Calculated properties

DFT (r2SCAN) predicts that the beryllium interstitial in In₃AlN₄ (No. 8) (remark: may include the filling of a band) has an E_b of one added Be atom of -1.33 eV.